HSE run on BaGeO9Si3 [P-6c2, hexagonal], substitutional F on the O site, at fractional coordinates (0.1, 0.43, 0.11), position 12l finished: ε(+/-) − E_v = 4.79 eV, E_c − ε(+/-) = 1.21 eV
r2SCAN+U+rVV10 run on ZnMnCl4 [P2/m] finished: conduction-band mass along the layers = 0.56 mₑ, electron density-of-states effective mass = 0.74 mₑ, N_C (300 K) = 1.6e+19 cm^-3, separation between the lowest conduction band and the next one of the same spin = 0.23 eV, hole eff. mass = 3.3 mₑ, hole mass m_h along the layers = 2.3 mₑ
r2SCAN with HSE06 band edges run on Na3O3Sb [I-43m, cubic], vacancy on the O sublattice (remark: further charges may be stable) finished: 300 K emission peak width (FWHM) for capture of a CBM electron by the +1 charge state = 0.45 eV
r²SCAN run on InPtTe [Pca21, orthorhombic] finished: average imaginary part of the interband relative permittivity (800–2500 nm) = 24
r²SCAN run on AcCs2IO6 [R-3m, rhombohedral] finished: energy above the convex hull = 28 meV per atom, atomisation energy per atom = 4.08 eV per atom, crystallographic density D_x = 6.11 g/cm³, heat of formation with spin-orbit effects included = -1.750 eV per atom
r²SCAN run on KO6SbTe [P-31c, trigonal] finished: bulk modulus B = 58 GPa
r²SCAN run on BiTi6V [Amm2, orthorhombic] finished: modulus of the bismuth nuclear quadrupole coupling e²Qq/h = 42.8 MHz, maximum bismuth nuclear quadrupole resonance (NQR) frequency = 6.95 MHz
r²SCAN run on AgAu5Hf4Pd2 [I4mm, tetragonal], I4mm ordering, 10% unlike pairs finished: density of states within about 0.4 eV of the Fermi energy = 0.302 states/eV per atom, relative energy taking the I4mm atomic ordering with 40% unlike-species pairs as zero = 6.782 meV per atom